{"formula": "SrRh₄Sn₂", "sg": "P4₂/mnm", "xc": "r2SCAN", "Bader partial charge averaged over Sr sites [e]": 1.36, "Bader partial charge averaged over Rh sites [e]": -0.49, "Bader partial charge averaged over Sn sites [e]": 0.29}
{"formula": "ordered Ge₀.₇₅Si₀.₂₅O₂", "sg": "P3₂21", "case": "antimony replacing germanium, Wyckoff site 3a, x = 0.27, y = 0, z = 2/3", "xc": "HSE06", "(+1/0) donor level above the valence band [eV]": 3.80, "(+1/0) donor level below the conduction band [eV]": 2.15, "(0/-1) acceptor level above the valence band [eV]": 3.97, "(0/-1) acceptor level below the conduction band [eV]": 1.97}
{"formula": "Rb2K2HgAs2", "sg": "R-3m", "xc": "r2SCAN+rVV10", "electron effective mass m* [m0]": 0.28}
{"formula": "SrIrPdGaSn", "sg": "P4/nmm", "xc": "r2SCAN", "number of electrons in occupied 5d states per Ir atom": 8.2, "occupied Ir 5d band center relative to the Fermi level [eV]": -2.57, "number of electrons in occupied 4d states per Pd atom": 9.4, "occupied Pd 4d band center relative to the Fermi level [eV]": -3.48, "number of electrons in occupied 4s states per Ga atom": 1.3, "occupied Ga 4s band center relative to the Fermi level [eV]": -6.34}
{"formula": "amorphous C₆₅H₃₅ (mass density 1.858 g cm⁻³)", "xc": "r2SCAN+rVV10", "remark": "a learned potential made the glass", "Cahill minimum lattice thermal conductivity at room temperature [W/(m·K)]": 1.8, "high-temperature minimum thermal conductivity (Cahill model) [W/(m·K)]": 2.9, "P-wave velocity VP [km/s]": 9.32, "transverse sound velocity vt [km/s]": 5.19}
{"formula": "Fe₂Ni₈Ge", "sg": "C2/m", "xc": "r2SCAN+SOC", "spin part of the magnetisation [T]": 1.00}
{"formula": "amorphous SnO2", "case": "interstitial F, mean over sites, Fermi level at the valence band's top, against F2 molecules", "xc": "r2SCAN", "remark": "the same calculation in HSE06 failed its lab check; a learned potential made the glass", "defect formation enthalpy in charge state 0 [eV]": -0.97, "defect formation enthalpy in charge state -1 [eV]": -0.60}
{"formula": "Fr₃V₃O₈", "sg": "P3̄m1", "xc": "r2SCAN+U", "shortest V–O distance [Å]": 1.68, "shortest Fr–O distance [Å]": 3.08}
{"formula": "La2Pd4SbP3", "sg": "P-4m2", "xc": "r2SCAN", "cell volume per atom [Å3/atom]": 19.3}
{"formula": "C₁₂H₃₆Cl₃CrO₆S₆", "sg": "R3̄", "xc": "r2SCAN+rVV10", "number of electrons in occupied 2p states per O atom": 4.8, "VBM-referenced center of mass of the occupied O 2p partial DOS [eV]": -4.00, "number of electrons in occupied 3p states per S atom": 2.7, "VBM-referenced center of mass of the occupied S 3p partial DOS [eV]": -4.84, "number of electrons in occupied 3p states per Cl atom": 5.8, "VBM-referenced center of mass of the occupied Cl 3p partial DOS [eV]": -0.44}
{"formula": "Ta₃C₂", "sg": "R3̄m", "xc": "r2SCAN", "density of states at the Fermi energy [per eV per atom]": 0.24}
{"formula": "Fm-3m Au(110) on I4/mcm Mo5Ge3(110), fit 2", "xc": "r2SCAN+rVV10", "work of separation per unit area [J/m^2]": 2.95, "shortest interfacial contact distance [Å]": 2.55, "contact potential difference Φ(Au) − Φ(Mo₅Ge₃) [eV]": 0.626}
{"formula": "Na₂AuSb", "sg": "Cmcm", "case": "gold vacancy, growth conditions giving the lowest defect formation energy", "xc": "r2SCAN+rVV10 with HSE06 band edges", "formation energy with the Fermi level at midgap [eV]": 1.10}
{"formula": "ordered Mg₀.₅Hg₀.₅Se", "sg": "Pmn2₁", "xc": "r2SCAN+SOC", "remark": "The undoped crystal's own electrons and holes change the coefficient by 10 μV/K or more up to 10¹⁸ per cm³ at 900 K, and the second set's often at heavier doping and lower temperature too. Those values hang on the gap, and on giving electrons and holes the same relaxation time. r2SCAN usually makes a gap too narrow. HSE06 gives these bands a gap of 1.28 eV", "σaa/τ at zero doping and T = 600 K [×10¹⁸ per Ω m s]": 0.0014, "σaa/τ at zero doping and T = 900 K [×10¹⁸ per Ω m s]": 0.039, "intrinsic σ/τ along b at 600 K [×10¹⁸ per Ω m s]": 0.00081, "intrinsic σ/τ along b at 900 K [×10¹⁸ per Ω m s]": 0.023, "c-axis electrical conductivity per relaxation time σ/τ of the undoped material at 600 K [×10¹⁸ per Ω m s]": 0.00079, "c-axis electrical conductivity per relaxation time σ/τ of the undoped material at 900 K [×10¹⁸ per Ω m s]": 0.023}
{"formula": "Mo₂W₅", "sg": "R3̄m", "xc": "PET-MAD-S 1.6 (machine-learned potential)", "G_Hill [GPa]": 113.3, "polycrystalline Young's modulus (Hill) [GPa]": 291.1, "elastic tensor component C11 [GPa]": 373.1, "elastic tensor component C12 [GPa]": 148.8, "elastic tensor component C13 [GPa]": 154.2, "elastic tensor component C33 [GPa]": 367.6}
{"formula": "wurtzite-stannite Ag₂HgSnSe₄", "xc": "r2SCAN+rVV10", "second-order elastic constant C11 [GPa]": 61.9, "second-order elastic constant C12 [GPa]": 36.1, "second-order elastic constant C13 [GPa]": 35.5, "second-order elastic constant C22 [GPa]": 54.3, "second-order elastic constant C23 [GPa]": 36.2, "second-order elastic constant C33 [GPa]": 80.1}